crystal, space group, method, result
Zr2O, P-3m1, PET-OMAD-S (machine-learned potential), cell volume (Z = 1) 46.68 Å³; volume per atom 15.56 Å³
barium carbonate (BaCO3), R3m, PBE, "conventional cell volume (hexagonal axes, Z = 3) 234.9 Å³"
ordered Ga0.2Al0.8As, I-4, PET-OMAD-S+D3(BJ) (machine-learned potential), volume of the unit cell (20 atoms) 444.3 Å³; volume per atom 22.22 Å³
MoLi2Na2O4, C2/m, PBEsol, unit cell volume 205.4 Å³; number of formula units Z 2
PtSn2S3Se3, P3m1, r2SCAN+D3(BJ), volume of the unit cell 206.8 Å³; number of formula units Z 1
Nb8C5N, Cmmm, LDA, volume of the conventional unit cell 338.7 Å³; number of formula units Z 2
BaPd2As2, P4/mmm, r2SCAN+rVV10, unit-cell volume 109.0 Å³; number of atoms in the cell 5
Ag2CuTeS3Cl, Cm, AM05, unit cell volume (Z = 2) 367.1 Å³